DFT results

GaLaPt (P63/mmc, no. 194); DFT-r2SCAN; mean Bader charge (La) 1.59 e; mean Bader charge (Pt) -1.58 e; mean Bader charge (Ga) 0.00 e
Cu5GePd6 (Cmmm, no. 65); DFT-r2SCAN; mean Bader charge (Pd) -0.29 e; mean Bader charge (Cu) 0.24 e; mean Bader charge (Ge) 0.53 e
Ca2Au4Zn3Sn (P-4m2); DFT-r2SCAN; mean Bader charge (Ca) 1.48 e; mean Bader charge (Au) -1.03 e; mean Bader charge (Zn) 0.29 e; mean Bader charge (Sn) 0.31 e
AuHfRh2 (P4/mmm, no. 123); DFT-r2SCAN; mean Bader charge (Hf) 1.84 e; mean Bader charge (Rh) -0.54 e; mean Bader charge (Au) -0.75 e